{"formula": "Rh4AgLi", "sg": "Pmmm", "xc": "r²SCAN", "minimum optical phonon frequency ω_min at the Γ point (imaginary modes negative) [cm^-1]": 73.66}
{"formula": "Ba2Rh2Zn", "sg": "R-3m", "case": "biaxial ε_∥ = -1.6%, (0001) plane", "xc": "r²SCAN", "minimum optical phonon frequency ω_min at the Γ point (imaginary modes negative) [cm^-1]": 27.76}
{"formula": "MgZnPb2As4", "sg": "I-4", "case": "+2.4% uniaxial strain along [100], other dimensions held", "xc": "r²SCAN", "minimum optical phonon frequency ω_min at the Γ point (imaginary modes negative) [cm^-1]": 50.53}
{"formula": "Cu2HfAs2", "sg": "P-3m1", "xc": "r²SCAN", "minimum optical phonon frequency ω_min at the Γ point (imaginary modes negative) [cm^-1]": 85.84}
{"formula": "NbFeNiSi2", "sg": "I-4m2", "xc": "r²SCAN", "minimum optical phonon frequency ω_min at the Γ point (imaginary modes negative) [cm^-1]": 145.7}
{"formula": "B20 PtAl", "sg": "P213", "case": "+1.2% [111] uniaxial strain", "xc": "GGA-PBEsol", "minimum optical phonon frequency ω_min at the Γ point (imaginary modes negative) [cm^-1]": 97.07}
{"formula": "MAX-phase Hf2SnN", "xc": "SevenNet-0 (machine-learned potential)", "minimum optical phonon frequency ω_min at the Γ point (imaginary modes negative) [cm^-1]": 34.34}
{"formula": "ordered PbS0.4Se0.6", "sg": "R3m", "xc": "PET-OMAD-S (machine-learned potential)", "minimum optical phonon frequency ω_min at the Γ point (imaginary modes negative) [cm^-1]": -27.25}
{"formula": "Ta2CrIr", "sg": "P4/mmm", "case": "at 8 GPa", "xc": "GGA-PBEsol", "minimum optical phonon frequency ω_min at the Γ point (imaginary modes negative) [cm^-1]": 114.5}
{"formula": "Mo3Ru", "sg": "Immm", "xc": "GGA-PBEsol", "minimum optical phonon frequency ω_min at the Γ point (imaginary modes negative) [cm^-1]": 93.76}
{"formula": "La2Rh", "sg": "P-3m1", "xc": "rev-vdW-DF2", "minimum optical phonon frequency ω_min at the Γ point (imaginary modes negative) [cm^-1]": 68.26}
{"formula": "Nb5Ru", "sg": "Cmmm", "xc": "GGA-PBEsol", "minimum optical phonon frequency ω_min at the Γ point (imaginary modes negative) [cm^-1]": 120.8}
{"formula": "Ca2BiSbO6", "sg": "R-3", "xc": "GGA-PBEsol", "minimum optical phonon frequency ω_min at the Γ point (imaginary modes negative) [cm^-1]": 120.5, "ε_∞ (isotropic average)": 4.992, "static refractive index n(0) averaged over directions": 2.234, "birefringence (n_e − n_o)": -0.117}
{"formula": "Sr2PtPd3", "sg": "R-3m", "case": "-1.6% biaxial strain in the (10-10) plane", "xc": "GGA-PBEsol", "minimum optical phonon frequency ω_min at the Γ point (imaginary modes negative) [cm^-1]": 80.01}
{"formula": "ordered BaZr0.5Ti0.5N2", "sg": "P4mm", "case": "(001) in-plane biaxial strain of +2.4%, no out-of-plane cell relaxation", "xc": "r²SCAN", "minimum optical phonon frequency ω_min at the Γ point (imaginary modes negative) [cm^-1]": 72.38}
{"formula": "Bi2O2Se", "sg": "Immm", "xc": "vdW-DF3-opt2", "minimum optical phonon frequency ω_min at the Γ point (imaginary modes negative) [cm^-1]": -56.53}
{"formula": "BaCd2P2", "sg": "P-3m1", "case": "+3% biaxial strain in the (11-20) plane", "xc": "r²SCAN", "minimum optical phonon frequency ω_min at the Γ point (imaginary modes negative) [cm^-1]": 64.78}
{"formula": "NbTaSnSe6", "sg": "P3m1", "xc": "r2SCAN+rVV10", "minimum optical phonon frequency ω_min at the Γ point (imaginary modes negative) [cm^-1]": 19.68}
{"formula": "Hf2SiB6", "sg": "P6/mmm", "xc": "GGA-PBEsol", "minimum optical phonon frequency ω_min at the Γ point (imaginary modes negative) [cm^-1]": -190.9}
{"formula": "hexagonal WC", "case": "biaxial ε_∥ = -3%, (11-20) plane", "xc": "r²SCAN", "minimum optical phonon frequency ω_min at the Γ point (imaginary modes negative) [cm^-1]": 644.5}
{"formula": "Fe8Co2InSn", "sg": "I4/mmm", "xc": "r²SCAN", "minimum optical phonon frequency ω_min at the Γ point (imaginary modes negative) [cm^-1]": 95.23}
{"formula": "c-Zr3N4", "case": "(001) in-plane biaxial strain of +2%, no out-of-plane cell relaxation", "xc": "Hartree-Fock", "minimum optical phonon frequency ω_min at the Γ point (imaginary modes negative) [cm^-1]": 47.38}
{"formula": "ordered CuIn0.5Al0.5Se2", "sg": "I-4", "case": "biaxial ε_∥ = -0.75%, (001) plane", "xc": "GGA-PBEsol", "minimum optical phonon frequency ω_min at the Γ point (imaginary modes negative) [cm^-1]": 57.79}
{"formula": "monoclinic GaTe", "sg": "C2/m", "xc": "r2SCAN+D3(BJ)", "minimum optical phonon frequency ω_min at the Γ point (imaginary modes negative) [cm^-1]": 41.08}